Calculated properties

Formula  Space group  Theory  Result
monoclinic RbSbB$_{2}$O$_{6}$  No. 9  Boltzmann equation in r²SCAN  fraction of the phonon thermal conductivity carried by interband tunneling at 300 K (r2SCAN BTE) 18 %; lattice thermal conductivity (κ$_{xx}$ + κ$_{yy}$ + κ$_{zz}$)/3 at 300 K in r2SCAN 1.94 W m-1 K-1; ratio of largest to smallest principal lattice thermal conductivity at 300 K from the phonon Boltzmann equation at the r²SCAN level 1.73; worst-direction phonon thermal conductivity k$_{ph}$ at 300 K (Boltzmann transport, r2SCAN) 1.55 W m-1 K-1; mean ratio of phonon line width to phonon frequency at 300 K (DFT-BTE, r2SCAN) 3.8 %
cubic Sc$_{4}$CuAu$_{3}$  No. 229  AM05  V/N 18.2 Å^3/atom